{"formula": "HgZn2Te3", "sg": "Pm", "case": "neutral interstitial tellurium (Te_{i}), 24-atom simulation cell", "xc": "DFT (r2SCAN)", "largest host-atom relaxation distance [Å]": 1.371}
{"formula": "MgMnCr4Se8", "sg": "F-43m", "case": "neutral interstitial magnesium (Mg_{i}), 28-atom simulation cell", "xc": "DFT (r2SCAN)", "largest host-atom relaxation distance [Å]": 1.886}
{"formula": "hafnium disulphide (HfS2)", "sg": "Fd-3m", "case": "neutral interstitial oxygen atom (O_{i}), 24-atom simulation cell", "xc": "DFT (r2SCAN)", "largest host-atom relaxation distance [Å]": 0.815}